orthorhombic Ca2SnGeN4 in Pmn2_1, #31; r²SCAN; energy separation between the two highest valence bands: 0.00 eV
triclinic Rb2Li2SiO4 in P-1, #2; r²SCAN; energy separation between the two highest valence bands: 0.00 eV
rhombohedral Cs2TlRh3F12 in R-3m, #166; r²SCAN; energy separation between the two highest valence bands: 0.10 eV
rhombohedral CsK(BF4)2 in R-3m, #166; r²SCAN; energy separation between the two highest valence bands: 0.00 eV
Ba8ZrTi7O24 in I4mm; r²SCAN; energy separation between the two highest valence bands: 0.03 eV
CsTmSnCl6 in P312; r2SCAN+rVV10; energy separation between the two highest valence bands: 1.51 eV
Lu3AgO6 in P-1; r²SCAN; energy separation between the two highest valence bands: 0.27 eV
monoclinic C7H13NO2S2 in P2_1, #4; r2SCAN+rVV10; energy separation between the two highest valence bands: 0.11 eV
orthorhombic CaZnZr2N4 in Cmcm, #63; r²SCAN; energy separation between the two highest valence bands: 0.00 eV
orthorhombic Cs3InBi2 in Ibam, #72; r2SCAN+rVV10; energy separation between the two highest valence bands: 0.03 eV
rhombohedral TlPrTe2 in R-3m, #166; r2SCAN+rVV10; energy separation between the two highest valence bands: 0.89 eV
C8H22I6N2 in P-1; r2SCAN+rVV10; energy separation between the two highest valence bands: 0.03 eV
monoclinic Ba6Sn7S20 in C2/c, #15; r2SCAN+rVV10; energy separation between the two highest valence bands: 0.00 eV
hexagonal BaP in P-62m, #189; r2SCAN+rVV10; energy separation between the two highest valence bands: 0.00 eV
tetragonal CsK2AgO2 in I4/mmm, #139; r2SCAN+rVV10; energy separation between the two highest valence bands: 0.00 eV
orthorhombic CsYMgSe3 in Cmcm, #63; r2SCAN+rVV10; energy separation between the two highest valence bands: 0.00 eV